Calculated properties

According to r2SCAN+rVV10, C10H15N3O4 (Pc) has a cell volume per atom of 8.7 Å3/atom.